| crystal | symmetry | method | result |
|---|---|---|---|
| tetragonal rutile tin dioxide | - | PBE+D3(BJ) | unit cell volume 74.29 Å³; number of atoms in the cell 6 |
| IrNb | Pmma, no. 51 | PBEsol | unit cell volume (Z = 6) 186.3 Å³; volume per atom 15.53 Å³ |
| TiCd | P4/nmm | PBEsol | unit-cell volume (Z = 2) 72.70 Å³ |
| ReS2Se2Ti | P-6m2, no. 187 | PBE+D3(BJ) | conventional cell volume 115.0 Å³; number of formula units Z 1 |
| As3SiY4 | Pm-3m, no. 221 | r2SCAN | conventional cell volume (8 atoms) 198.0 Å³ |
| In4Sb2Se9 | Cm, no. 8 | r2SCAN+D3(BJ) | unit cell volume 782.5 Å³; number of atoms in the cell 30 |
| Ba2PtSe | P4/mmm, no. 123 | r2SCAN | unit cell volume 139.0 Å³; number of formula units Z 1 |
| SrTiO3 | P4mm | r2SCAN | conventional cell volume 59.75 Å³; number of atoms in the cell 5; volume per atom 11.95 Å³ |
| Pt2SSe5Zr | P3m1, no. 156 | r2SCAN+rVV10 | cell volume V 200.6 Å³; number of formula units Z 1 |
| NaCl-type calcium selenide | - | MACE-MPA-0 (machine-learned potential) | cell volume (8 atoms) 213.2 Å³ |
| potassium plumbate (K2PbO3) | Cmcm, no. 63 | PBEsol | unit-cell volume (24 atoms) 448.2 Å³ |
| ZnTe | F-43m | rSCAN | conventional cell volume 226.9 Å³; number of atoms in the cell 8 |
| Gd2O5Zr | Cmcm, no. 63 | PBEsol | conventional cell volume 507.9 Å³; number of formula units Z 4 |
| Ga2YZn2 | I4/mmm, no. 139 | PET-OMat-S (machine-learned potential) | unit-cell volume 185.5 Å³; number of atoms in the cell 10 |
| Y3GaC | Pm-3m | PBE | cell volume 114.8 Å³; number of formula units Z 1 |
| Ca13Mg8O42Te7 | R3, no. 146 | r2SCAN | unit cell volume (hexagonal axes, Z = 3) 2449 Å³; volume per atom 11.66 Å³ |
| KLa2O12Th2Ti2Tl | Pmma, no. 51 | r2SCAN | unit cell volume (40 atoms) 602.8 Å³ |
| CuPdSrZn | R3m, no. 160 | r2SCAN | cell volume V (hexagonal axes) 257.1 Å³; number of atoms in the cell 12 |
| F6HgMg2 | R3, no. 146 | HSE06 | cell volume V (hexagonal axes) 380.7 Å³; number of formula units Z 3 |
| copper chromium disulfide (CuCrS2) | P21/m, no. 11 | r2SCAN+rVV10 | cell volume 128.6 Å³; number of formula units Z 2; volume per atom 16.08 Å³ |
| NZr6 | P-31m, no. 162 | r2SCAN | unit cell volume (Z = 1) 145.0 Å³ |
| Si4TaTi | F222, no. 22 | r2SCAN | cell volume 340.6 Å³; number of formula units Z 4 |
| Ba4O12PbZr3 | Im-3m, no. 229 | PBEsol | conventional cell volume 593.1 Å³; number of formula units Z 2 |
| rutile vanadium dioxide | - | LDA | volume of the conventional unit cell 55.73 Å³; number of atoms in the cell 6 |